Q: What does the study of adsorption in HSE06 (starting from r2SCAN's structures) give for Rh$_{3}$SnBi$_{2}$ (100) in Cmcm, orthorhombic?
A: The HSE06-calculated hydrogen adsorption energy ΔE_H is -0.77 eV, the CO adsorption energy (HSE06) is -1.854 eV and the atomic hydrogen adsorption energy minus CO adsorption energy with the HSE06 hybrid functional is 1.09 eV.

Task: estimate the r2SCAN+U shifted to the HSE06 gap result for cerium disilicate in P2$_{1}$/c, monoclinic.
Answer: refractive index in the long-wavelength limit 1.70, electronic part of the relative permittivity (ε$_{el}$) 2.90, n(589 nm) 1.72, zero-frequency electronic birefringence Δn(0) 0.007, birefringence at 589 nm 0.007 and Abbe number V$_{d}$ 70
Experiment gives Ce2Si2O7 (phase not stated) a refractive index of 1.77 (at 589 nm).

Task: estimate the DFT-r2SCAN result for La3ErO6 in R-3.
Answer: highest Γ-point phonon frequency without LO–TO splitting 567 cm-1, phonon frequency ω of the strongest Raman-active mode with 120 < ω < 400 cm⁻¹ 284 cm-1, differential Raman cross-section per unit volume of the most intense peak between 120 and 400 cm⁻¹ 153.9 10⁻⁹ per cm and steradian, area of the most intense Raman band in the 120–400 cm⁻¹ range as a percentage of the full-spectrum area 29 % and total Raman scattering efficiency in the 120–400 cm⁻¹ range (excluding LO modes) 478.2 10⁻⁹ per cm and steradian

Q: What does r2SCAN+U give for U$_{4}$PuO$_{10}$ in R$\bar{3}$m, rhombohedral?
A: The formation energy per atom is -3.67 eV/atom.

Task: estimate the DFT-r2SCAN result for Mg$_{4}$Pt$_{2}$AlSi in P$\bar{6}$m2, hexagonal.
Answer: real part ε$_{1}$ of the complex permittivity for 633 nm light 6.7 and imaginary part of the dielectric constant at a wavelength of 633 nm 17

Task: estimate the DFT-r2SCAN result for NbP2S8 in P-4n2.
Answer: bulk/shear modulus ratio 2.04, compressional wave velocity 3.20 km/s, transverse acoustic velocity 1.74 km/s, Debye sound velocity v$_{D}$ 1.94 km/s, Θ$_{D}$ 197 K and glass limit of κ$_{lat}$ 0.43 W m-1 K-1

Task: estimate the r2SCAN + SOC result for BaFeRuAs$_{2}$ in I$\bar{4}$m2, tetragonal.
Answer: MAE density 0.33 MJ/m³ and magnetic anisotropy ΔE 0.22 meV per magnetic atom

Q: What does PBE0, of the electrons alone, at long wavelengths give for LuCdF$_{5}$ in P2$_{1}$/c, monoclinic?
A: The index of refraction is 1.571 and the birefringence magnitude is 0.009.